Calculated properties

Mo4 S7 Se1 (P3m1) by PBE+D3(BJ) -> unit-cell volume (12 atoms) 210.5 Å³
BaNiN (Pnma) by r2SCAN meta-GGA -> cell volume 714.6 Å³, number of formula units Z 12
Al6 Fe1 Mo1 (C2/m) by MACE-MPA-0 (machine-learned potential) -> cell volume V (Z = 2) 225.0 Å³
rhombohedral Bi (R-3m) by rev-vdW-DF2 -> unit cell volume (hexagonal axes, 6 atoms) 214.9 Å³
Ni1 Sc3 Si3 (C2/m) by r2SCAN meta-GGA -> unit-cell volume 466.8 Å³, number of formula units Z 4
As1 Ge3 Te4 (Imm2) by r2SCAN+rVV10 -> unit cell volume (Z = 2) 417.0 Å³, volume per atom 26.06 Å³
C2 Ca1 La4 Sn2 Sr1 (I4/mmm) by HSE06 hybrid DFT -> unit cell volume 563.1 Å³, number of formula units Z 2
As3 Ga2 In4 N3 (Cm) by PBE+D3(BJ) -> cell volume V 476.5 Å³, number of atoms in the cell 24
Ge2 Si1 Sn1 (P3m1) by MACE-MPA-0 (machine-learned potential) -> cell volume V 102.2 Å³, number of formula units Z 1
Ba2 S1 Te1 (R-3m) by GGA-PBEsol -> unit cell volume (hexagonal axes) 438.9 Å³, number of formula units Z 3
Al1 Hf1 Ti1 (P63/mmc) by GGA-PBEsol -> volume of the unit cell (6 atoms) 107.0 Å³
Ge1 Mg1 N1 P1 (I212121) by r2SCAN meta-GGA -> cell volume V (Z = 4) 257.6 Å³, volume per atom 16.10 Å³